First-principles data

NaGa$_{2}$Hf$_{2}$N$_{5}$ in P3m1, no. 156 by DFT-r2SCAN => cell volume V (20 atoms) 243.0 Å³
Au$_{2}$Cu$_{2}$In$_{3}$Sn in Pmm2, no. 25 by DFT-r2SCAN => unit cell volume 156.2 Å³, number of atoms in the cell 8
Hg$_{3}$Cd$_{3}$SSe$_{5}$ in P3m1, no. 156 by vdW-DF-cx => unit cell volume (Z = 1) 348.3 Å³, volume per atom 29.03 Å³
Y$_{2}$FeGe$_{4}$O$_{12}$ in P$\bar{1}$, no. 2 by PBE+U => unit-cell volume (19 atoms) 264.5 Å³
Pb$_{3}$Ti$_{2}$SnO$_{9}$ in Pm, no. 6 by DFT-PBE => unit cell volume 219.3 Å³, number of formula units Z 1, volume per atom 14.62 Å³
Hg2ZnSeTe2 in I-4m2 by HISS => conventional cell volume 366.7 Å³, number of formula units Z 2
Fe$_{13}$CoIr$_{2}$ in P4/mmm, no. 123 by PET-OMat-S (machine-learned potential) => unit cell volume (Z = 1) 193.7 Å³, volume per atom 12.10 Å³
Mg$_{2}$Cu$_{3}$P in P6$_{3}$/mmc, no. 194 by DFT-r2SCAN => conventional cell volume 166.0 Å³, number of formula units Z 2
KGaI4 in P21/c by HSEsol => cell volume V 1048 Å³, number of atoms in the cell 24
VPt$_{3}$Se$_{6}$Te$_{2}$ in P3m1, no. 156 by rev-vdW-DF2 => unit cell volume 262.0 Å³, number of formula units Z 1, volume per atom 21.83 Å³
Ba$_{3}$MgNb$_{2}$O$_{9}$ in P$\bar{3}$m1, no. 164 by PBE0 => unit cell volume 204.1 Å³, number of formula units Z 1
W3AlN4 in Fmm2 by DFT-PBEsol => unit cell volume (Z = 8) 626.1 Å³, volume per atom 9.783 Å³
CsCl-type AlRu by TPSS => conventional cell volume 26.76 Å³, number of atoms in the cell 2
MgCdGe$_{2}$P$_{4}$ in I$\bar{4}$, no. 82 by r²SCAN+rVV10 => conventional cell volume (16 atoms) 352.5 Å³, volume per atom 22.03 Å³
ScSbO4 in I-4 by SevenNet-l3i5+D3(BJ) (machine-learned potential) => volume of the conventional unit cell 313.2 Å³, number of atoms in the cell 12
Sr3Au9Sn2 in Immm by DFT-r2SCAN => unit cell volume 646.0 Å³, number of formula units Z 2